Zr2Sn3 (space group C2/m) by r2SCAN meta-GGA => partial DOS of Zr 4d states at E_F per eV and Zr atom 0.62, partial DOS of Sn 5s states at E_F per eV and Sn atom 0.033, partial DOS of Sn 5p states at E_F per eV and Sn atom 0.15
Ca₃Cu₂Zn₄ (space group C2/m, no. 12) by r2SCAN meta-GGA => partial DOS of Ca 3d states at E_F per eV and Ca atom 0.59, partial DOS of Cu 3d states at E_F per eV and Cu atom 0.068, partial DOS of Zn 3d states at E_F per eV and Zn atom 0.006